Computed values

DFT-r2SCAN predicts that the (10-10) La3BeVS7 surface [P63] (La termination above S, S and BeS) has a specific surface energy of 0.9 J m-2.